Computed values

According to r2SCAN, monoclinic TlLu(CO3)2 in C2/c has a bulk modulus B of 49 GPa.